{"compound": "hexagonal Al3MnTa2", "space_group": "P63/mmc, hexagonal", "method": "r2SCAN", "magnetic moment [μB per atom]": 0.0}
{"compound": "orthorhombic AsBeGeP", "space_group": "I212121, orthorhombic", "method": "r2SCAN", "mean on site force constant (Be) [N/m]": 138, "mean on site force constant (Ge) [N/m]": 217, "mean on site force constant (As) [N/m]": 197, "mean on site force constant (P) [N/m]": 198}
{"compound": "rhombohedral Pb7STe6", "space_group": "R-3m, rhombohedral", "system": "under 8 GPa pressure", "method": "PBEsol", "calculated smallest direct gap [eV]": 0.234}
{"compound": "wurtz-stannite CdLi2S4Sn", "system": "Li antisite on the Sn site (LiSn), at the chemical potential limit most favorable to the defect", "method": "r2SCAN with HSE06 band edges", "formation energy with Fermi level at valence band top (charge +3) [eV]": -1.08, "formation energy with Fermi level at valence band top (charge +2) [eV]": 0.09, "formation energy with Fermi level at valence band top (charge +1) [eV]": 0.91, "formation energy with Fermi level at valence band top (charge 0) [eV]": 2.78, "formation energy with Fermi level at valence band top (charge -1) [eV]": 4.04, "formation energy with Fermi level at valence band top (charge -2) [eV]": 6.51}
{"compound": "monoclinic BrClOTl4", "space_group": "P21/m, monoclinic", "method": "r2SCAN+rVV10", "energy above hull [meV/atom]": 36, "cohesive energy [eV/atom]": 3.03, "density [g/cm³]": 7.67, "formation energy with spin-orbit coupling [eV/atom]": -0.798}
{"compound": "orthorhombic GeMg2N4Si", "space_group": "Pmn21, orthorhombic", "method": "r2SCAN", "rms displacement along one axis at 0 K (Mg) [Å]": 0.048, "rms displacement along one axis at 0 K (Ge) [Å]": 0.033, "rms displacement along one axis at 0 K (Si) [Å]": 0.039, "rms displacement along one axis at 0 K (N) [Å]": 0.049}
{"compound": "MgCo6AsP3", "space_group": "P-6m2", "system": "Ir substituting for Co (4-fold site), 1 in 18", "method": "r2SCAN", "remark": "doubtful: the reference from which the result counts may be unsound", "substitution energy [eV]": 0.2}
{"compound": "cubic Ba4NpO12Zr3", "space_group": "Im-3m, cubic", "method": "r2SCAN", "sizes of spin moments (with spin-orbit coupling, Np) [μB]": 2.39}
{"compound": "triclinic BaBi3Sb", "space_group": "P-1, triclinic", "method": "r2SCAN+rVV10", "electrons per atom (filled shells, Ba 5p)": 6.0, "band centre from the Fermi level (filled shells, Ba 5p) [eV]": -14.10, "electrons per atom (filled shells, Bi 6s)": 1.9, "band centre from the Fermi level (filled shells, Bi 6s) [eV]": -10.87, "electrons per atom (filled shells, Bi 6p)": 3.3, "band centre from the Fermi level (filled shells, Bi 6p) [eV]": -2.59}
{"compound": "tetragonal C2NbTi", "space_group": "P4/mmm, tetragonal", "method": "r2SCAN", "mean interband ε2 from 800 to 2500 nm": 8.8}
{"compound": "Ba3Ti20O40", "space_group": "C2/m", "method": "r2SCAN+U shifted to the HSE06 gap", "onset of direct absorption at 10 per μm [eV]": 1.44, "efficiency of an ideal solar cell 0.5 μm thick by direct absorption [%]": 31.4}
{"compound": "FeCl2", "space_group": "C2/m", "method": "r2SCAN+U+rVV10 and HSE06", "strongest infrared line [cm-1]": 194, "strongest infrared line's intensity [km/mol]": 209, "total infrared intensity [km/mol]": 438, "highest polar longitudinal frequency [cm-1]": 302}
{"compound": "orthorhombic ordered Mg0.5Cd0.5Te", "space_group": "Pmc21, orthorhombic", "system": "vacant Te site (VTe), lattice site 2a (0 0.16 0.63), growth environment most favourable for its incorporation", "method": "r2SCAN+rVV10 with HSE06 band edges", "remark": "further charges may be stable", "formation energy with Fermi level at valence band top (charge +2) [eV]": 0.02, "formation energy with Fermi level at valence band top (charge +1) [eV]": 1.42, "formation energy with Fermi level at valence band top (charge 0) [eV]": 2.14, "formation energy with Fermi level at valence band top (charge -1) [eV]": 4.31, "formation energy with Fermi level at valence band top (charge -2) [eV]": 6.40, "formation energy with Fermi level at valence band top (charge -3) [eV]": 9.71}
{"compound": "orthorhombic LuMoNa2O8P", "space_group": "Ibca, orthorhombic", "system": "N dopant on an O site (NO), at (0.04, 0.13, 0.77), Wyckoff 16f", "method": "r2SCAN with HSE06 band edges", "remark": "further charges may be stable", "transition level above valence band (+3/+2) [eV]": 1.50, "transition level below conduction band (+3/+2) [eV]": 4.21, "transition level above valence band (+2/+1) [eV]": 1.62, "transition level below conduction band (+2/+1) [eV]": 4.09, "transition level above valence band (+1/0) [eV]": 2.29, "transition level below conduction band (+1/0) [eV]": 3.42}
{"compound": "rhombohedral Al2BGa4Sb7", "space_group": "R3m, rhombohedral", "method": "PET-OMAD-S (machine-learned potential)", "shear modulus (Hill average) [GPa]": 28.42, "Young's modulus (Hill average) [GPa]": 72.36, "elastic constant C11 [GPa]": 93.36, "elastic constant C12 [GPa]": 33.12, "elastic constant C13 [GPa]": 29.11, "elastic constant C33 [GPa]": 110.0}
{"compound": "Co4Ni3Cu3", "space_group": "P3m1", "system": "Al substituting for Co (site 3 of 4), 25% Al", "method": "PBEsol+DMFT", "largest lasting moment of a d shell in the paramagnet [μB]": 1.042, "largest instantaneous moment of a d shell [μB]": 1.687}